| Formula | Space group | Case | Method | Remark | Cleavage energy E_cl [J/m^2] |
|---|---|---|---|---|---|
| In2SeS | P3m1 | 2D sheet, thickness of 3 layers | PET-OMat-S+D3(BJ) (machine-learned potential) | - | 0.3 |
| ZrSnS2Se2 | Pm | 2D sheet, thickness of 2 layers | PBE+D3(BJ) | - | 0.4 |
| Ga2SeS | P3m1 | 2D sheet, 1L | PBE+D3(BJ) | - | 0.3 |
| 2H-NbSe2 | P6_3/mmc | 2D sheet, thickness of 2 layers | LDA | - | 0.4 |
| CdCl2 | R-3m | 2D sheet, thickness of 2 layers | PBE+D3(BJ) | - | 0.2 |
| TiSSe | P6_3mc | 2D sheet, thickness of 3 layers | PBE+D3(BJ) | - | 0.5 |
| WMoS4 | Pmmn | sheet, 2 layers | PBE+D3(BJ) | - | 0.6 |
| molybdite (MoO3) | - | 2D sheet, 1L | optB88-vdW | - | 0.5 |
| Ti2CO2 | I-4m2 | 2D sheet, thickness of 2 layers | optB88-vdW | - | 0.6 |
| Mo3S5Se | Cm | 2D sheet, 1L | PBE+D3(BJ) | - | 0.5 |
| Bi2Te2Se | R-3m | 2D sheet, thickness of 2 layers | PBE+D3(BJ) | - | 0.4 |
| WSSe | Cm | 2D sheet, 1L | PBE+D3(BJ) | - | 0.6 |
| FeNbSe4 | Cm | sheet, 1 layer | r2SCAN+rVV10 | doubtful: it includes the strain energy of another functional's geometry | 0.3 |
| As2Se3 | C2/m | 2D sheet, thickness of 2 layers | LDA | - | 0.4 |
| NbSe2Br2 | P-1 | 2D sheet, thickness of 2 layers | PET-OMat-S+D3(BJ) (machine-learned potential) | - | 0.3 |
| BO2N | Pmm2 | sheet, 2 layers | PBE+D3(BJ) | - | 0.3 |
| LuLaTe6 | Amm2 | 2D sheet, 1L | PBE+D3(BJ) | doubtful | 0.4 |
| VNi3Te8 | C2/m | sheet, 2 layers | rVV10 | - | 0.6 |
| Ge2SeTe | P2_1/m | 2D sheet, thickness of 2 layers | r2SCAN+rVV10 | - | 0.5 |
| Hf3SSe3Te2 | Cm | 2D sheet, 1L | r2SCAN+D3(BJ) | - | 0.3 |
| MgAu2SiS4 | Pmn2_1 | 2D sheet, thickness of 2 layers | optB86b-vdW | doubtful: it includes the strain energy of another functional's geometry | 0.4 |
| 3R-MoS2 | R3m | 2D sheet, thickness of 2 layers | r2SCAN+D3(BJ) | - | 0.5 |
| Sb4S3Se3 | Pm | 2D sheet, 1L | PBE+D3(BJ) | - | 0.6 |
| ReSSe | P-1 | 2D sheet, 1L | PBE+D3(BJ) | - | 0.5 |
| 3R-MoSe2 | R3m | 2D sheet, thickness of 2 layers | PBE+D3(BJ) | - | 0.6 |
| PTeAsSe2 | Cm | 2D sheet, thickness of 2 layers | PBE+D3(BJ) | - | 0.5 |
| MoCrO5S | Pm | 2D sheet, thickness of 2 layers | PBE+D3(BJ) | doubtful | 0.3 |
| HfS3 | P2_1/m | 2D sheet, thickness of 3 layers | r2SCAN+D3(BJ) | - | 0.4 |
| HfSSe | P-3m1 | 2D sheet, thickness of 2 layers | SevenNet-l3i5+D3(BJ) (machine-learned potential) | - | 0.4 |
| rhombohedral CrBr3 | - | 2D sheet, thickness of 2 layers | LDA | - | 0.2 |
| NbMoS4 | Cm | 2D sheet, thickness of 2 layers | PBE+D3(BJ) | - | 0.6 |
| rhombohedral BiI3 | - | 2D sheet, thickness of 2 layers | PBE+D3(BJ) | - | 0.2 |